First-principles data

| crystal | symmetry | functional | result |
|---|---|---|---|
| RaPd2S4 | P21/m | r2SCAN | ⟨V_Bader⟩(Ra) 30.3 Å^3; ⟨V_Bader⟩(Pd) 19.6 Å^3; ⟨V_Bader⟩(S) 23.2 Å^3 |
| ScCoRh2C | P4/mmm | r2SCAN | ⟨V_Bader⟩(Sc) 9.9 Å^3; ⟨V_Bader⟩(Co) 12.0 Å^3; ⟨V_Bader⟩(Rh) 16.9 Å^3; ⟨V_Bader⟩(C) 7.7 Å^3 |
| BaAgZnSn2 | I-4m2 | r2SCAN | ⟨V_Bader⟩(Ba) 28.1 Å^3; ⟨V_Bader⟩(Ag) 24.1 Å^3; ⟨V_Bader⟩(Zn) 19.9 Å^3; ⟨V_Bader⟩(Sn) 30.2 Å^3 |
| ScZrAl2 | Amm2 | r2SCAN | ⟨V_Bader⟩(Sc) 12.8 Å^3; ⟨V_Bader⟩(Zr) 19.4 Å^3; ⟨V_Bader⟩(Al) 23.5 Å^3 |